DFT results

Formula  Space group  Method  Result
Nb3Ta2Ti2  C2/m  DFT-r2SCAN  volume 17.8 Å³ per atom
Ga2Cu2ZrHf  P-6m2  DFT-r2SCAN  volume 16.3 Å³ per atom
NpPaZn2O8  C2/m  DFT-HSE06  calculated band gap 2.47 eV
Ba3Sb2O6  P-1  DFT-r2SCAN  distance to the next valence band 0.19 eV